[r2SCAN+rVV10] hafnium(IV) selenide (space group R-3m, no. 166), calculated at 300 K: κ_L along a = 12 W/(m·K), lattice thermal conductivity along the b axis = 12 W/(m·K), lattice thermal conductivity along [001] = 2.2 W/(m·K)
[r2SCAN] HfVPd6 (space group P4/mmm, no. 123): R at λ = 450 nm = 65 %, R at λ = 550 nm = 61 %, R at λ = 633 nm = 60 %, R at λ = 650 nm = 59 %
[PBEsol] Ta2Mo3 (space group R-3m, no. 166): lowest zone-center optical phonon frequency (negative if imaginary) = 155.0 1/cm
[r2SCAN+rVV10] tin(IV) selenide (space group Fd-3m, no. 227), calculated at 300 K: median heat-carrier MFP = 65 nm, κ-weighted median phonon speed = 1.8 km/s, median phonon lifetime (heat-carrying modes) = 33 ps